DFT results

At the r2SCAN level, YZrCu2As3 in R3m shows a cell volume V (hexagonal axes, 21 atoms) of 401.7 Å³ and a volume per atom of 19.13 Å³.

At the r2SCAN level, LaZnAsN in P63mc, no. 186 shows a cell volume V of 164.2 Å³, a number of formula units Z of 2 and a volume per atom of 20.52 Å³.

At the PBE+D3(BJ) level, AlB5N6 in P3m1, no. 156 shows a cell volume V (12 atoms) of 124.1 Å³ and a volume per atom of 10.35 Å³.

At the r2SCAN level, Ti4SnC2P in P-6m2, no. 187 shows a cell volume V of 110.0 Å³, a number of formula units Z of 1 and a volume per atom of 13.75 Å³.

At the PBEsol level, Pt4Zn3Al in Fmmm, no. 69 shows a cell volume V of 448.4 Å³ and a number of formula units Z of 4.

At the PBE level, Ti3Cr3Al2C4 in P3m1, no. 156 shows a cell volume V (12 atoms) of 138.8 Å³.

According to PBEsol, WMoC in P3m1, no. 156 has a cell volume V (Z = 1) of 36.86 Å³ and a volume per atom of 12.29 Å³.

At the r2SCAN level, In3PAs2 in Imm2 shows a cell volume V of 330.3 Å³, a number of formula units Z of 2 and a volume per atom of 27.53 Å³.